Computed values

YAu (space group No. 63) was studied in rMS-RPBEl, where its cell volume equals 191.5 Å³ and its number of formula units Z equals 4. Within r2SCAN meta-GGA, Fe2Hf3Si4 (space group C2/m) is found to have a unit cell volume of 267.9 Å³, a number of formula units Z of 2 and a volume per atom of 14.88 Å³. Within PET-OMat-S (machine-learned potential), ZrPtGe (space group F-43m) is found to have a unit-cell volume of 238.9 Å³, a number of formula units Z of 4 and a volume per atom of 19.91 Å³. Within r2SCAN meta-GGA, MnFeNiAs (space group No. 63) is found to have a unit cell volume (16 atoms) of 217.6 Å³ and a volume per atom of 13.60 Å³. Within MACE-MPA-0 (machine-learned potential), NiGaAs (space group F-43m) is found to have a volume of the unit cell of 192.4 Å³ and a number of atoms in the cell of 12. MnZn2Te3 (space group No. 8) was studied in PET-OMat-S (machine-learned potential), where its volume of the unit cell equals 362.7 Å³ and its number of atoms in the cell equals 12. Hf2ZrS4Te2 (space group No. 156) was studied in DFT-LDA, where its cell volume equals 204.6 Å³, its number of formula units Z equals 1 and its volume per atom equals 22.73 Å³. Within PET-OMAD-S (machine-learned potential), WVN (space group P2/m) is found to have a volume of the unit cell (Z = 2) of 66.16 Å³.